compound, symmetry, theory, result
rhombohedral In2Al2PAs3, R3m, BEEF-vdW, cell volume V (hexagonal axes) 623.5 Å³; number of formula units Z 3
rhombohedral Ti2FeCoSb2, R3m, r2SCAN meta-GGA, cell volume V (hexagonal axes) 310.7 Å³; number of formula units Z 3; volume per atom 17.26 Å³
tetragonal Ni3Fe, I4/mmm, EAM (force field), cell volume V 88.72 Å³; number of atoms in the cell 8
tetragonal Sr4Ca2Cd3, I4/mcm, r2SCAN meta-GGA, cell volume V 1402 Å³; number of atoms in the cell 36
cubic ScZrIr2, Fm-3m, DFT (PBEsol), cell volume V (Z = 4) 270.6 Å³
YCu2InP2, P-3m1, r2SCAN meta-GGA, cell volume V 112.3 Å³; number of formula units Z 1
tetragonal Ti3Ru2Ir, P4/mmm, r2SCAN+SOC, cell volume V (Z = 1) 87.29 Å³; volume per atom 14.55 Å³
monoclinic FeNBr2, C2, r2SCAN+U+rVV10, cell volume V (Z = 4) 389.6 Å³